Computed values

With rVV10, we obtain for As2SeOBr2 [Pm] a ΔHf of -0.6 eV/atom.
Calculations on MoTaAlC [P63mc] with PBEsol yield a stiffness matrix element C33 of 334.7 GPa, a stiffness matrix element C44 of 157.6 GPa, a Poisson's ratio (Voigt–Reuss–Hill average) of 0.234, a polycrystalline longitudinal sound velocity of 6.269 km s⁻¹, a polycrystalline transverse sound velocity of 3.692 km s⁻¹ and a Debye characteristic temperature from elastic data of 510.4 K.
With r2SCAN, we obtain for TaMn2Pt9 [P4/mmm] a saturation magnetization of 0.63 T and a DOS spin polarization at EF of 21 %.
Calculations on P42/nmc ZrO2(001) on Pm-3m Ca3BiN(100) with r2SCAN+rVV10 with HSE06 band edges yield a ΔEv (film relative to the substrate) of -4.82 eV and a ΔEc (film relative to the substrate) of 0.16 eV.